Crystal & Symmetry & Method & Result \\
\hline
CsCuF5 & Immm & PET-MAD-S 1.6 (machine-learned potential) & cell volume V 226.0 Å³; number of atoms in the cell 14 \\
MgGeNBi & P3m1 & MACE-MPA-0 (machine-learned potential) & unit cell volume (4 atoms) 90.41 Å³ \\
In6AlSb3As4 & R3m & mBEEF & cell volume V (hexagonal axes) 1020 Å³; number of formula units Z 3 \\
TaNbP2 & P-6m2 & GGA-PBE & volume of the conventional unit cell (4 atoms) 63.89 Å³ \\